First-principles data

- ordered Mo₀.₇₅W₀.₂₅N₂ in P6̄m2: r2SCAN+rVV10+SOC volume of the unit cell (12 atoms) 113.0 Å³